{"compound": "Ba2CdNpO6", "space_group": "P21/c", "method": "DFT (r2SCAN)", "NN Np–O separation [Å]": 2.06, "NN Cd–O separation [Å]": 2.29, "NN Ba–O separation [Å]": 2.71}
{"compound": "La2RuP", "space_group": "Amm2", "method": "DFT (r2SCAN)", "NN Ru–P separation [Å]": 2.53, "NN La–P separation [Å]": 3.05, "NN La–Ru separation [Å]": 3.05}
{"compound": "KEuMnO3", "space_group": "Cmcm", "method": "r2SCAN+U", "NN Mn–O separation [Å]": 1.94, "NN Eu–O separation [Å]": 2.34, "NN K–O separation [Å]": 2.88}
{"compound": "TiPd8Sn2", "space_group": "C2/m", "method": "DFT (r2SCAN)", "NN Pd–Sn separation [Å]": 2.64, "NN Ti–Pd separation [Å]": 2.67, "Pd–Pd nearest-neighbor distance [Å]": 2.73}
{"compound": "Y5PdIn2", "space_group": "Pbam", "method": "DFT (r2SCAN)", "NN Y–Pd separation [Å]": 2.84, "NN Y–In separation [Å]": 3.18}
{"compound": "Y3In3TiSe8", "space_group": "R-3m", "method": "r2SCAN+rVV10", "NN Ti–Se separation [Å]": 2.63, "NN Y–Se separation [Å]": 2.83, "NN In–Se separation [Å]": 3.16}
{"compound": "CaMg2Al2N4", "space_group": "Cm", "method": "DFT (r2SCAN)", "NN Al–N separation [Å]": 1.87, "NN Mg–N separation [Å]": 2.02, "NN Ca–N separation [Å]": 2.55}
{"compound": "FeNiIr6", "space_group": "P4/mmm", "method": "DFT (r2SCAN)", "NN Fe–Ir separation [Å]": 2.68, "Ir–Ir nearest-neighbor distance [Å]": 2.68, "NN Ni–Ir separation [Å]": 2.68}
{"compound": "K2Ba(SO4)2", "space_group": "R-3m", "method": "DFT (r2SCAN)", "NN S–O separation [Å]": 1.48, "NN Ba–O separation [Å]": 2.75, "NN K–O separation [Å]": 2.87}
{"compound": "PdAu2Ge4", "space_group": "P2/m", "method": "DFT (r2SCAN)", "NN Au–Ge separation [Å]": 2.56, "NN Pd–Ge separation [Å]": 2.60}
{"compound": "superhydrous phase B (Mg10Si3O14(OH)4)", "space_group": "Pnnm", "method": "DFT (r2SCAN)", "NN H–O separation [Å]": 0.97, "NN Si–O separation [Å]": 1.65, "NN Mg–O separation [Å]": 1.97}
{"compound": "CeTh2N4", "space_group": "Pbam", "method": "DFT (r2SCAN)", "NN Th–N separation [Å]": 2.33, "NN Ce–N separation [Å]": 2.40}
{"compound": "CsMnGe2Br8", "space_group": "P-1", "method": "r2SCAN+U+rVV10", "NN Ge–Br separation [Å]": 2.44, "NN Mn–Br separation [Å]": 2.48, "NN Cs–Br separation [Å]": 3.52}
{"compound": "PbCePa2O8", "space_group": "I-4m2", "method": "DFT (r2SCAN)", "NN Pa–O separation [Å]": 2.30, "NN Ce–O separation [Å]": 2.38, "NN Pb–O separation [Å]": 2.50}
{"compound": "Cs4BaV6O18", "space_group": "R3c", "method": "DFT (r2SCAN)", "NN V–O separation [Å]": 1.63, "NN Ba–O separation [Å]": 2.81, "NN Cs–O separation [Å]": 3.04}
{"compound": "SnNbSe2", "space_group": "P63/mmc", "method": "DFT (r2SCAN)", "NN Nb–Se separation [Å]": 2.59, "NN Sn–Se separation [Å]": 2.93}